Computed values

Within DFT (r2SCAN), tetragonal Ni7GaSb2As2 (I4/mmm) is found to have a bare Drude plasma energy of 4.26 eV, a lowest unscreened intraband plasma energy over electric-field directions of 1.87 eV, a lowest plasmon frequency of 17.70 eV, a −Re(ε)/Im(ε) at a wavelength of 633 nm of 0.43, an absorptance averaged over the solar spectrum in the opaque limit of 33 % and a daylight transmission at 10 nm thickness of 22 %.

rhombohedral C30H25BBr3N6Tl (R3) was studied in r2SCAN+rVV10, where its shortest C–H bond length equals 1.08 angstrom, its shortest B–H bond length equals 1.20 angstrom, its shortest C–N bond length equals 1.34 angstrom, its minimum C–C interatomic distance equals 1.39 angstrom, its shortest C–Br bond length equals 1.88 angstrom and its shortest Tl–N bond length equals 2.59 angstrom.

monoclinic RbCu2S3 (C2/m) was studied in DFT (r2SCAN), where its average volume per atom equals 25.5 Å^3/atom.

Within r2SCAN+U, Cu2AuF6 (C2/c) is found to have a shortest Cu–F bond length of 1.87 angstrom and a shortest Au–F bond length of 2.09 angstrom.

the MoSe2(0001) (P63/mmc)/La2O3(0001) (P-3m1) interface was studied in r2SCAN+rVV10, where its separation work equals 0.36 J m-2, its closest atomic contact across the interface equals 3.16 angstrom and its interface dipole potential equals 0.05 eV.

orthorhombic Y2Ru2Al (Cmce) was studied in DFT (r2SCAN), where its Re ε_r at 633 nm wavelength equals -1.5 and its Im(ε) at 633 nm equals 19.

Within DFT (r2SCAN), PtZn5 (C2/m) is found to have a CIELAB lightness of 87, an a* value of -2, a CIELAB b* (+ yellow, − blue) of 4 and a chroma in the CIE L*a*b* colour space of 5.

Within DFT (r2SCAN), tetragonal ScHf3As4 (I4/mmm) is found to have a CIELAB lightness of 66, an a* value of -1, a CIELAB b* (+ yellow, − blue) of 0.00 and a chroma in the CIE L*a*b* colour space of 1.

Within rev-vdW-DF2, triclinic Zr3GeP (P-1) is found to have a density of states within about 0.4 eV of the Fermi energy of 0.580 states/eV per atom.

Within DFT-PBEsol, the (1 0 1) face of tetragonal HfTi2Zn3 (P4/mmm) (12.0 Å slab) is found to have a work function φ of 3.97 eV.

monoclinic CuAuF6 (P21/c) was studied in DFT (r2SCAN), where its average electron effective mass equals 1.00 m0.

orthorhombic Y3Mg2AgAu2In (Amm2) was studied in DFT (r2SCAN), where its reflectance at 450 nm equals 53 %, its reflectance at 550 nm equals 58 %, its reflectance at 633 nm equals 61 % and its reflectance at 650 nm equals 61 %.